{"formula": "MgGa₂O₄", "sg": "P4₁22", "xc": "DFT (r2SCAN)", "highest polar longitudinal frequency [cm-1]": 748}
{"formula": "Gd₂SnAt₂", "sg": "P3̄m1", "xc": "r²SCAN+rVV10", "mean electron mass [m_e]": 0.39}
{"formula": "BaZnPF", "sg": "P4/nmm", "xc": "DFT (r2SCAN)", "remark": "no self-trapped carrier was found", "hole self-trapping energy [eV]": 0.00}
{"formula": "FrRb₂Ag₃Sb₂", "sg": "R3̄m", "xc": "hybrid DFT (HSE06)", "lowest optical phonon at the zone centre (negative if imaginary) [cm⁻¹]": 33.26}
{"formula": "I4/mmm Ba2SnO4(001) on Cmce BaB2Se6(001)", "xc": "r²SCAN+rVV10", "work of separation [J/m²]": 0.31, "shortest distance across [Å]": 3.14, "interface dipole [eV]": -0.56}
{"formula": "SnGe₂As₄", "sg": "P4̄2m", "xc": "r²SCAN+rVV10", "electrons per atom (filled shells, Sn 5s)": 1.3, "band centre from the valence band top (filled shells, Sn 5s) [eV]": -7.72, "electrons per atom (filled shells, Sn 5p)": 2.3, "electrons per atom (filled shells, Ge 4s)": 1.4, "band centre from the valence band top (filled shells, Ge 4s) [eV]": -9.07, "electrons per atom (filled shells, Ge 4p)": 2.5}
{"formula": "RuZn₇", "sg": "Fm3̄m", "xc": "DFT (r2SCAN)", "net moment [μB/atom]": 0.0}
{"formula": "LaVN₂", "sg": "P4/mmm", "xc": "r²SCAN+rVV10", "density of states within about 0.4 eV of the Fermi level [states/eV per atom]": 0.364}
{"formula": "Ca₂Zn₅Al₃", "sg": "Ibam", "xc": "DFT (r2SCAN)", "permittivity at 633 nm (ε1)": -5.1, "permittivity at 633 nm (ε2)": 14}
{"formula": "Fe₂Co", "sg": "Cmmm", "xc": "DFT (r2SCAN)", "highest mode slope [cm-1/GPa]": 3.3, "highest mode Gruneisen parameter": 2.06, "least Gruneisen parameter of modes from 50 cm-1": 1.17, "bulk modulus [GPa]": 198}
{"formula": "V2WFe", "sg": "Pmma", "xc": "r²SCAN + spin-orbit coupling", "magnetic anisotropy constant [MJ/m³]": 2.56, "magnetic anisotropy energy [meV per magnetic atom]": 0.43, "spin magnetisation [T]": 0.15}
{"formula": "Mg₄Zn₃Ga₄", "sg": "P2/m", "xc": "DFT (r2SCAN)", "remark": "metallic, and in good metals electrons carry most of the heat", "bulk over shear modulus": 3.13, "longitudinal sound speed [km/s]": 4.10, "transverse sound speed [km/s]": 1.94, "mean sound speed [km/s]": 2.19, "Debye temperature [K]": 249, "minimum lattice thermal conductivity [W/(m K)]": 0.65}
{"formula": "MnPt₂Zn", "sg": "R3̄m", "xc": "DFT (PBEsol)", "density of states within about 0.4 eV of the Fermi level [states/eV per atom]": 0.497, "largest spin moment on one atom [μB]": 3.698}
{"formula": "LaYCu2O2S2", "sg": "P4mm", "xc": "DFT (r2SCAN)", "mean Bader basin volume (La) [Å³]": 18.6, "mean Bader basin volume (Y) [Å³]": 13.6, "mean Bader basin volume (Cu) [Å³]": 12.6, "mean Bader basin volume (O) [Å³]": 12.6, "mean Bader basin volume (S) [Å³]": 22.8}
{"formula": "shandite Co₃Sn₂S₂", "xc": "DFT (r2SCAN)", "electrons per atom (filled shells, Co 3d)": 8.0, "band centre from the Fermi level (filled shells, Co 3d) [eV]": -1.93, "electrons per atom (filled shells, Sn 5s)": 1.5, "band centre from the Fermi level (filled shells, Sn 5s) [eV]": -7.73, "electrons per atom (filled shells, Sn 5p)": 2.5, "band centre from the Fermi level (filled shells, Sn 5p) [eV]": -3.89}
{"formula": "Ca3Be2(HPO4)2(PO4)2·4H2O", "sg": "P-1", "xc": "DFT (r2SCAN)", "field gradient Vzz (Be) [×10²¹ V/m²]": 0.12, "field gradient's asymmetry (Be)": 0.41, "quadrupole coupling size (Be) [MHz]": 0.153, "highest NQR line (Be) [MHz]": 0.079}
{"formula": "Ca₈As₅P", "sg": "I4̄", "xc": "r²SCAN+rVV10", "states at the Fermi level [per eV per atom]": 0.75}
{"formula": "Sr₂SeI₂", "sg": "P3̄m1", "xc": "HSE06+BSE", "median energy of the optical transitions [eV]": 6.018}
{"formula": "Y₃FeGa₃Sn₂", "sg": "P6̄2m", "xc": "DFT (r2SCAN)", "remark": "metallic, and in good metals electrons carry most of the heat", "bulk over shear modulus": 1.70, "longitudinal sound speed [km/s]": 4.48, "transverse sound speed [km/s]": 2.57, "mean sound speed [km/s]": 2.85, "Debye temperature [K]": 305, "minimum lattice thermal conductivity [W/(m K)]": 0.69}
{"formula": "Ruddlesden–Popper Gd₂Ti₂O₅S₂", "xc": "DFT (r2SCAN)", "energy above hull [meV/atom]": 0.0, "cohesive energy [eV/atom]": 6.58, "density [g/cm³]": 5.54}
{"formula": "monolayer GaS/NbN(100)", "xc": "r²SCAN+rVV10", "spacing [Å]": 2.656, "work function of the contact [eV]": 3.177, "change of vacuum level on adding the sheet [eV]": 0.746}
{"formula": "C₉H₁₂N₆O₅", "sg": "P1̄", "xc": "r²SCAN+rVV10 shifted to the HSE06 gap", "refractive index at long wavelengths": 1.75, "electronic permittivity": 3.08, "refractive index at 589 nm": 1.80, "birefringence at long wavelengths": 0.424, "birefringence at 589 nm": 0.505, "Abbe number": 19}
{"formula": "NaLiHgTe₂", "sg": "C2/m", "xc": "r²SCAN+rVV10", "field gradient Vzz (Na) [×10²¹ V/m²]": 0.36, "field gradient's asymmetry (Na)": 0.01, "quadrupole coupling size (Na) [MHz]": 0.900, "highest NQR line (Na) [MHz]": 0.450, "field gradient Vzz (Li) [×10²¹ V/m²]": 0.048, "field gradient's asymmetry (Li)": 0.99}
{"formula": "Mg₄Pd₂PtAu", "sg": "R3̄m", "xc": "DFT (r2SCAN)", "bulk modulus [GPa]": 108}